Task: estimate the r2SCAN result for orthorhombic magnesium selenate (Pnma) (300 K).
Answer: median MFP of heat-carrying phonons 14 nm, median heat-carrier speed 3.0 km/s and median lifetime of heat-carrying phonons 4.5 ps

Task: estimate the r2SCAN+rVV10 result for monoclinic Ba2GaSbO (P2_1/m) (300 K).
Answer: median MFP of heat-carrying phonons 27 nm, median heat-carrier speed 1.8 km/s and median lifetime of heat-carrying phonons 13 ps

Task: estimate the r2SCAN result for orthorhombic Cu3SbS4 (Pmn2_1) (300 K).
Answer: median MFP of heat-carrying phonons 98 nm, median heat-carrier speed 2.3 km/s and median lifetime of heat-carrying phonons 39 ps

Task: estimate the r2SCAN result for monoclinic YZnF5 (C2/c) (300 K).
Answer: median MFP of heat-carrying phonons 4.9 nm, median heat-carrier speed 2.8 km/s and median lifetime of heat-carrying phonons 1.6 ps

Q: What does r2SCAN give for trigonal Fe2Co3Ge (P-3m1) (600 K)?
A: The median MFP of heat-carrying phonons is 11 nm, the median heat-carrier speed is 2.7 km/s and the median lifetime of heat-carrying phonons is 4.6 ps.

Q: What does r2SCAN give for hexagonal Sr2Sn3O8 (P6_3mc) (600 K)?
A: The median MFP of heat-carrying phonons is 17 nm, the median heat-carrier speed is 2.4 km/s and the median lifetime of heat-carrying phonons is 6.5 ps.

Task: estimate the r2SCAN+rVV10 result for monoclinic MnGeSe3 (P2_1/m) (300 K).
Answer: median MFP of heat-carrying phonons 19 nm, median heat-carrier speed 2.0 km/s and median lifetime of heat-carrying phonons 7.8 ps

Task: estimate the r2SCAN result for CrB-type manganese monoboride (600 K).
Answer: median MFP of heat-carrying phonons 55 nm, median heat-carrier speed 4.7 km/s and median lifetime of heat-carrying phonons 11 ps